Simulation summary

Crystal & Symmetry & System & Method & Remark & Magnetic moment [μB/atom] \\
\hline
SrMn$_{2}$P$_{2}$ & I4/mmm, tetragonal & - & r²SCAN & - & 0.0 \\
AgCrVO$_{4}$ & Pmma, orthorhombic & - & r²SCAN+U & the magnetic order is undecided & 0.6 \\
α-MnMoO4-type chromium vanadate & - & pressure: 4.5 GPa & PBEsol+SOC & - & 0.5 \\
Tl$_{2}$LaPuSe$_{4}$ & P2/m, monoclinic & - & r²SCAN+rVV10 & - & 0.0 \\
lead manganite (PbMnO$_{3}$) & C2/c, monoclinic & - & r²SCAN+U & - & 0.0 \\
La3Zn3Al2 & Cmcm & - & r²SCAN & - & 0.0 \\
LiScS$_{2}$ & R-3m, rhombohedral & - & r²SCAN & - & 0.0 \\
La$_{2}$PuS$_{3}$ & P-3m1, trigonal & - & r²SCAN & - & 0.9 \\